{"compound": "Fm-3m NbN(100) on I-4 BAsO4(100)", "method": "r2SCAN+rVV10", "remark": "this method failed a lab check: work of separation", "work of interfacial separation [J/m²]": 2.00}
{"compound": "full-Heusler Co2FeAl(100) on top of cubic KMgF3(100)", "method": "r2SCAN+rVV10", "remark": "this method failed a lab check: work of separation", "work of interfacial separation [J/m²]": 1.11}
{"compound": "tetragonal AlInAs2(001) [zincblende (100)] on top of PbFCl-type LaSF(001)", "method": "r2SCAN+rVV10", "work of interfacial separation [J/m²]": 0.93, "minimum atom–atom distance between film and substrate [Å]": 2.80, "interface dipole Δ [eV]": -0.04}
{"compound": "Pm-3m TiRe(110) on P21/c SrBiO3(10-1)", "method": "r2SCAN+rVV10", "remark": "this method failed a lab check: work of separation", "work of interfacial separation [J/m²]": 3.97}
{"compound": "body-centered cubic Ta(111) on top of orthorhombic BaNb2O6(021)", "method": "r2SCAN+rVV10", "remark": "this method failed a lab check: work of separation", "work of interfacial separation [J/m²]": 1.35}
{"compound": "cubic HfB12(111) on top of cubic Ti2C(111)", "method": "r2SCAN+rVV10", "work of interfacial separation [J/m²]": 8.47, "minimum atom–atom distance between film and substrate [Å]": 2.31}
{"compound": "cubic Ca(100) on top of fcc Cu(100), lattice match 4", "method": "r2SCAN+rVV10", "work of interfacial separation [J/m²]": 2.01, "minimum atom–atom distance between film and substrate [Å]": 2.64, "junction contact potential [eV]": -1.72}
{"compound": "hexagonal Ru(10-10) on top of tetragonal Pd4Se(100)", "method": "r2SCAN+rVV10", "work of interfacial separation [J/m²]": 4.14, "minimum atom–atom distance between film and substrate [Å]": 2.53, "junction contact potential [eV]": -0.0178}